First-principles data

Cr11Fe2Al in P4/mmm by DFT-r2SCAN (remark: the magnetic order is undecided) -> net moment 0.2 μB per atom
Ni4PdCo in C2/m, +3% strain applied along the [100] axis by DFT-HSE06 (remark: doubtful: the cells may be in different spin or electronic states, so their differences needn't come from the stated change) -> net moment 1.0 μB per atom
PrRu4As12 in Im-3 by DFT-r2SCAN (remark: 4f moments left out) -> net moment 0.0 μB per atom
FeB-type ThSi by DFT-r2SCAN -> net moment 0.0 μB per atom
anti-Ruddlesden-Popper Ca4Sb2O in I4/mmm by r2SCAN+rVV10 -> net moment 0.0 μB per atom
ZnCu2CdO4 in P-42m by DFT-PBEsol -> net moment 0.2 μB per atom
Cu2La2AsO2Se in P4mm by DFT-r2SCAN -> net moment 0.0 μB per atom
Rh3Cr in Pm-3m, +1.2% strain applied along the [111] axis by DFT-r2SCAN -> net moment 0.4 μB per atom
Cu3Ta2O8 in P-1 by DFT-r2SCAN -> net moment 0.0 μB per atom
La2MgGeO6 in R-3 by r2SCAN+rVV10 -> net moment 0.0 μB per atom
Ni2Pt8Cu in C2/m by DFT-r2SCAN -> net moment 0.3 μB per atom
TlPd5Y in Cmmm by DFT-r2SCAN -> net moment 0.0 μB per atom
Bi3Sn2Cu in Imm2 by r2SCAN+rVV10 -> net moment 0.0 μB per atom
CaPb2MgTe2O12 in I41md by r2SCAN+rVV10 -> net moment 0.0 μB per atom
perovskite IrSrO3 in Pnma by DFT-r2SCAN -> net moment 0.2 μB per atom
AgCo3Ti8 in P4/mmm by DFT-r2SCAN -> net moment 0.1 μB per atom
C10H12CdCl2CuN4O7 in P-1 by r2SCAN+rVV10 -> net moment 0.0 μB per atom
RhSr6 in Pnma by r2SCAN+D3 (remark: the magnetic order is undecided) -> net moment 0.1 μB per atom
Ti3Ca2O8 in C2/m by DFT-HSE06 -> net moment 0.0 μB per atom
Pd3Tl in P63/mmc by DFT-r2SCAN -> net moment 0.0 μB per atom
Cs4P3 in Cmcm by r2SCAN+rVV10 -> net moment 0.0 μB per atom
ordered Sn0.5Ge0.5O2 in P2_1/c by r2SCANh -> net moment 0.0 μB per atom
VAl2FeO6 in R3 by DFT-HSE06 (remark: the magnetic order is undecided) -> net moment 0.0 μB per atom
SnAl4CaSi4O16 in P-3 by r2SCAN+rVV10 -> net moment 0.0 μB per atom
Rh2SrBa3O9 in P-3m1, at 6 gigapascals by TASK -> net moment 0.3 μB per atom
TiNi2BaO6 in P1 by r2SCAN+U -> net moment 0.1 μB per atom
NiCoCr2 in Pmmm by DFT-r2SCAN -> net moment 0.0 μB per atom
antiperovskite Mn4N in Pm-3m, at 12 gigapascals by DFT-HSE06 -> net moment 3.0 μB per atom [observed: Mn4N (Pm-3m) at ambient pressure: saturation moment per atom 0.2 μB (0 K)]
Mn2CoSe4 in C2/m by DFT-r2SCAN -> net moment 1.3 μB per atom
GaSbTe in Pnma by r2SCAN+rVV10 -> net moment 0.0 μB per atom
Gd2CaO4 in Fd-3m by DFT-r2SCAN -> net moment 0.0 μB per atom
Ta2Fe3Co in P63/mmc by DFT-r2SCAN -> net moment 1.4 μB per atom